r²SCAN+rVV10 gives Ga2ORuS2 (I4/mmm) a conventional cell volume of 328.1 Å³ and a number of atoms in the cell of 24.
r²SCAN+rVV10 gives AgInMg2Se4 (Cm) a conventional cell volume of 427.6 Å³, a number of atoms in the cell of 16 and a volume per atom of 26.72 Å³.
hybrid DFT (HSE06) predicts that H4MgTl2 (I4/mmm) has a conventional cell volume (Z = 2) of 225.6 Å³.
DFT (r2SCAN) gives BiGeO6Sb (P312) a conventional cell volume (Z = 1) of 114.7 Å³.
DFT (r2SCAN) gives Hf2N2Y (P-3m1) a conventional cell volume (Z = 1) of 75.75 Å³.
DFT-PBEsol predicts that BGa2InN4 (Cm) has a conventional cell volume of 173.0 Å³, a number of atoms in the cell of 16 and a volume per atom of 10.82 Å³.
DFT (r2SCAN) gives Lu3NiGa2Zn3 (P-62m) a conventional cell volume (Z = 1) of 162.7 Å³.
hybrid DFT (HSE06) predicts that Sr2NaLaIr (P4/mmm) has a conventional cell volume of 202.8 Å³ and a number of atoms in the cell of 5.
DFT (r2SCAN) predicts that CSnV2 MAX phase has a conventional cell volume of 108.2 Å³ and a number of formula units Z of 2.
r²SCAN+rVV10 predicts that HfNiS3 (Cmcm) has a conventional cell volume (40 atoms) of 781.6 Å³.
DFT (r2SCAN) predicts that CoPt2 (I4/mmm) has a conventional cell volume of 84.28 Å³ and a number of formula units Z of 2.
DFT-PBEsol gives Mg3HgS4 (Cmmm) a conventional cell volume of 293.3 Å³, a number of atoms in the cell of 16 and a volume per atom of 18.33 Å³.
r²SCAN+rVV10 gives BaMg2S4Sr (Cm) a conventional cell volume of 397.3 Å³ and a number of formula units Z of 2.
DFT (r2SCAN) predicts that BaLa2S5Zn (I4/mcm) has a conventional cell volume (Z = 4) of 877.0 Å³ and a volume per atom of 24.36 Å³.
SevenNet-0 (machine-learned potential) gives BaCOSn (P3m1) a conventional cell volume of 81.37 Å³ and a number of atoms in the cell of 4.
DFT (r2SCAN) predicts that In3Ga3SbAs5 (Cm) has a conventional cell volume of 637.6 Å³, a number of formula units Z of 2 and a volume per atom of 26.57 Å³.
DFT-PBEsol predicts that cubic potassium hexabromotellurate(IV) has a conventional cell volume (Z = 4) of 1199 Å³.
r²SCAN+rVV10 predicts that AuRbSe2TeU (Cmcm) has a conventional cell volume of 737.0 Å³, a number of formula units Z of 4 and a volume per atom of 30.71 Å³.
DFT (LDA) gives Ga2Na6Zn (R-3m) a conventional cell volume (hexagonal axes) of 652.2 Å³, a number of atoms in the cell of 27 and a volume per atom of 24.15 Å³.
MACE-MPA-0 (machine-learned potential) predicts that Al3MnO6 (R3) has a conventional cell volume (hexagonal axes, 30 atoms) of 274.9 Å³.
DFT (LDA) gives hexagonal triberyllium dinitride a conventional cell volume (10 atoms) of 65.80 Å³.
r²SCAN+D3 predicts that BaCuO5Tm2 (Pnma) has a conventional cell volume of 468.0 Å³ and a number of atoms in the cell of 36.
DFT (r2SCAN) predicts that Na4NbO4 (I4/mmm) has a conventional cell volume of 204.3 Å³, a number of atoms in the cell of 18 and a volume per atom of 11.35 Å³.
DFT-PBEsol predicts that dilithium trisulfide (Cmc21) has a conventional cell volume (20 atoms) of 364.1 Å³.